{"compound": "Y3N2", "space_group": "P-3m1, no. 164", "method": "PET-OMAD-S (machine-learned potential)", "conventional cell volume (5 atoms) [Å³]": 88.63}